DFT results

ScCu2Te3 (C2/m) by r2SCAN+rVV10 -> single-crystal elastic constant C11 76.7 GPa, single-crystal elastic constant C12 29.3 GPa, single-crystal elastic constant C13 33.1 GPa, single-crystal elastic constant C22 69.9 GPa, single-crystal elastic constant C23 30.7 GPa, single-crystal elastic constant C33 72.3 GPa
AuTa5 (Cmmm) by r2SCAN -> single-crystal elastic constant C44 86.4 GPa, single-crystal elastic constant C55 71.1 GPa, single-crystal elastic constant C66 65.8 GPa
Ga4Mn3 (C2/m) by r2SCAN -> single-crystal elastic constant C11 109 GPa, single-crystal elastic constant C12 70.5 GPa, single-crystal elastic constant C13 35.8 GPa, single-crystal elastic constant C22 138 GPa, single-crystal elastic constant C23 33.8 GPa, single-crystal elastic constant C33 180 GPa
PdScSi2 (Cmcm) by r2SCAN -> single-crystal elastic constant C11 169 GPa, single-crystal elastic constant C12 77.2 GPa, single-crystal elastic constant C13 95.7 GPa, single-crystal elastic constant C22 252 GPa, single-crystal elastic constant C23 121 GPa, single-crystal elastic constant C33 201 GPa